Calculated properties

CuPt5 (P4/mmm) was studied in PET-OMat-S (machine-learned potential), where its cell volume equals 89.98 Å³, its number of atoms in the cell equals 6 and its volume per atom equals 15.00 Å³.

Within PET-OMat-S+D3(BJ) (machine-learned potential), zinc chromite (ZnCr2O4) (I41/amd) (remark: doubtful) is found to have a unit-cell volume of 299.7 Å³, a number of formula units Z of 4 and a volume per atom of 10.71 Å³.

In3Zn (Pm-3m) was studied in LDA, where its unit cell volume equals 87.68 Å³ and its number of formula units Z equals 1.

AuSn2 (Fm-3m) was studied in SevenNet-l3i5 (machine-learned potential), where its unit cell volume equals 314.2 Å³, its number of atoms in the cell equals 12 and its volume per atom equals 26.19 Å³.

Within LDA, MoNb2W (C2/m) is found to have a unit cell volume of 129.0 Å³ and a number of formula units Z of 2.

Fe17Mn6O32 (P-1) was studied in r2SCAN+U, where its unit cell volume equals 611.6 Å³ and its number of formula units Z equals 1.

Ag2GeS4Sr (I-42m) was studied in r2SCAN, where its cell volume equals 360.5 Å³ and its number of formula units Z equals 2.

Ba3CdP2O (P4/mmm) was studied in SevenNet-l3i5 (machine-learned potential), where its cell volume equals 229.0 Å³, its number of atoms in the cell equals 7 and its volume per atom equals 32.71 Å³.

Within r2SCAN, Ni9S10 (P-1) is found to have a unit-cell volume of 272.1 Å³ and a number of atoms in the cell of 19.

Within r2SCAN, InRh (P213) is found to have a unit-cell volume of 136.4 Å³, a number of atoms in the cell of 8 and a volume per atom of 17.05 Å³.

Within PBEsol, scandium sesquioxide (Sc2O3) (Pbcn) is found to have a unit cell volume of 222.7 Å³ and a number of formula units Z of 4.

Within MACE-MPA-0+D3(BJ) (machine-learned potential), CuNCO (Cmcm) is found to have a volume of the conventional unit cell (16 atoms) of 197.1 Å³.

Within r2SCAN, Dy2InSe (P63/mmc) is found to have a cell volume (8 atoms) of 212.2 Å³.

Within r2SCAN, Be2C2Ti (P-3m1) is found to have a volume of the conventional unit cell of 40.65 Å³ and a number of atoms in the cell of 5.

Cd3HgS2Te2 (R3m) was studied in WC, where its conventional cell volume (hexagonal axes) equals 710.7 Å³ and its number of formula units Z equals 3.

Ni2CuAl (P4/mmm) was studied in MACE-MPA-0 (machine-learned potential), where its unit-cell volume (Z = 1) equals 46.66 Å³.

epsilon-iron monosilicide was studied in LDA, where its conventional cell volume (Z = 4) equals 83.95 Å³.

Within PET-OMat-S (machine-learned potential), NbB2 (P63/mmc) is found to have a conventional cell volume of 119.8 Å³, a number of atoms in the cell of 12 and a volume per atom of 9.980 Å³.

Within EAM (force field), Mo7W (Im-3m) is found to have a unit cell volume of 251.0 Å³, a number of formula units Z of 2 and a volume per atom of 15.69 Å³.

AlGa7N8 (P3m1) was studied in PET-OMat-S (machine-learned potential), where its unit cell volume equals 185.8 Å³, its number of formula units Z equals 1 and its volume per atom equals 11.61 Å³.

AlInNa2Se4 (I-4) was studied in PBEsol, where its conventional cell volume equals 444.5 Å³ and its number of atoms in the cell equals 16.

GaH6KSr (F-43m) was studied in r2SCAN+rVV10, where its unit cell volume (Z = 4) equals 558.4 Å³.

Cl6In2RbSc (R-3) was studied in r2SCAN+rVV10, where its cell volume V (hexagonal axes, Z = 3) equals 915.9 Å³ and its volume per atom equals 30.53 Å³.

C6H18N8O6Te2 (P-1) was studied in r2SCAN+D3(BJ) (remark: doubtful: two programs disagree under rVV10), where its cell volume V equals 385.6 Å³, its number of formula units Z equals 1 and its volume per atom equals 9.639 Å³.